Computed values

r²SCAN predicts that Al4Pu4O11 [Pm] has a cell volume of 210.1 Å³ and a number of formula units Z of 1. PBE gives half-Heusler LiAuSb a cell volume of 260.9 Å³ and a number of formula units Z of 4. r2SCAN+D4 gives orthorhombic IrAsTe [Pmn2$_1$] a cell volume (6 atoms) of 122.8 Å³. r2SCAN+D3(BJ) predicts that trigonal HfSTe [P3m1] has a cell volume (Z = 5) of 397.9 Å³. HSE06 predicts that cubic RbKMnF$_6$ [F$\bar{4}$3m] has a cell volume of 609.4 Å³, a number of formula units Z of 4 and a volume per atom of 16.93 Å³. PBE gives trigonal bismuth(III) oxide [P$\bar{3}$m1] a cell volume (5 atoms) of 79.00 Å³ and a volume per atom of 15.80 Å³. TPSS gives K2TlTaSe4 [I-42m] a cell volume of 529.4 Å³, a number of formula units Z of 2 and a volume per atom of 33.09 Å³. MACE-MPA-0 (machine-learned potential) gives TaSbS5 [I4mm] a cell volume (14 atoms) of 496.7 Å³. r²SCAN gives orthorhombic rhodium monophosphide [Pnma] a cell volume of 111.4 Å³ and a number of formula units Z of 4. HSEsol predicts that KCaP [P63/mmc] has a cell volume of 147.5 Å³ and a number of formula units Z of 2. r²SCAN gives monoclinic CaAu$_3$BiF$_2$ [Pm] a cell volume of 1328 Å³, a number of atoms in the cell of 70 and a volume per atom of 18.97 Å³. MACE-MPA-0 (machine-learned potential) gives tetragonal La$_2$GaAlO$_6$ [P4/mmm] a cell volume of 115.4 Å³ and a number of formula units Z of 1.